Simulation summary

When CdP2O6N2H6 (P-3) (scheme: MBD-FI, parts: layers) is calculated with HSE06+TS (on r2SCAN+D4's structures), the exfoliation energy in HSE06+TS is 118.9 meV/Å².